r2SCAN meta-GGA gives Cs3BS3 (space group #14) a κ_ph,a (300 K, r2SCAN BTE) of 0.28 W m⁻¹ K⁻¹, a component of the lattice thermal conductivity tensor along b at 300 K (DFT-r2SCAN, BTE) of 0.39 W m⁻¹ K⁻¹, a phonon thermal conductivity along the c axis at 300 K from r2SCAN Boltzmann transport calculations of 0.34 W m⁻¹ K⁻¹, a κ-weighted median phonon MFP (r2SCAN, BTE, 300 K) of 11.8 nm, a r2SCAN-BTE orientationally averaged lattice thermal conductivity at 300 K in the isotopically pure limit of 0.34 W m⁻¹ K⁻¹ and a relative weight of four-phonon processes in the scattering of heat-conducting phonons at 300 K (r2SCAN Boltzmann transport) of 15.8 %.
r2SCAN+rVV10 gives ordered CdTe0.75Se0.25 (space group #25) a κ_ph,a (300 K, r2SCAN BTE) of 3.88 W m⁻¹ K⁻¹, a component of the lattice thermal conductivity tensor along b at 300 K (DFT-r2SCAN, BTE) of 3.54 W m⁻¹ K⁻¹, a phonon thermal conductivity along the c axis at 300 K from r2SCAN Boltzmann transport calculations of 3.79 W m⁻¹ K⁻¹, a κ-weighted median phonon MFP (r2SCAN, BTE, 300 K) of 142.8 nm, a r2SCAN-BTE orientationally averaged lattice thermal conductivity at 300 K in the isotopically pure limit of 3.77 W m⁻¹ K⁻¹ and a relative weight of four-phonon processes in the scattering of heat-conducting phonons at 300 K (r2SCAN Boltzmann transport) of 29.5 %.
r2SCAN meta-GGA gives CaSi2B2O8 (space group #2) a κ_ph,a (300 K, r2SCAN BTE) of 4.50 W m⁻¹ K⁻¹, a component of the lattice thermal conductivity tensor along b at 300 K (DFT-r2SCAN, BTE) of 4.08 W m⁻¹ K⁻¹, a phonon thermal conductivity along the c axis at 300 K from r2SCAN Boltzmann transport calculations of 3.95 W m⁻¹ K⁻¹, a κ-weighted median phonon MFP (r2SCAN, BTE, 300 K) of 10.6 nm, a r2SCAN-BTE orientationally averaged lattice thermal conductivity at 300 K in the isotopically pure limit of 4.16 W m⁻¹ K⁻¹ and a relative weight of four-phonon processes in the scattering of heat-conducting phonons at 300 K (r2SCAN Boltzmann transport) of 7.4 %.
r2SCAN meta-GGA gives Mg8AgLu2LiS12 (space group #1) a κ_ph,a (300 K, r2SCAN BTE) of 1.43 W m⁻¹ K⁻¹, a component of the lattice thermal conductivity tensor along b at 300 K (DFT-r2SCAN, BTE) of 1.34 W m⁻¹ K⁻¹, a phonon thermal conductivity along the c axis at 300 K from r2SCAN Boltzmann transport calculations of 1.42 W m⁻¹ K⁻¹, a κ-weighted median phonon MFP (r2SCAN, BTE, 300 K) of 19.2 nm, a r2SCAN-BTE orientationally averaged lattice thermal conductivity at 300 K in the isotopically pure limit of 1.39 W m⁻¹ K⁻¹ and a relative weight of four-phonon processes in the scattering of heat-conducting phonons at 300 K (r2SCAN Boltzmann transport) of 16.0 %.